Calculated properties

We ran r2SCAN on tetragonal YCuIn₃ (I4mm, #107) and found that its bulk modulus is 74 GPa.